When RbIO2F2 (Pca2_1) is calculated with the Bethe-Salpeter equation for an X-ray absorption spectrum (on r2SCAN's bands) (remark: at one of F's 2 sites), the σ_abs at the first F K-edge XAS peak (BSE) is 1.82 Mb.